| formula | space group | theory | remark | energy of mixing ΔE_mix (reference states: Y5Si2O12 and La5Si2O12, both in space group C2/m) [meV atom⁻¹] |
|---|---|---|---|---|
| LaY4Si2O12 | C2/m, monoclinic | GGA-PBEsol | doubtful: the cell and its end members may not have kept one structure | -6.411 |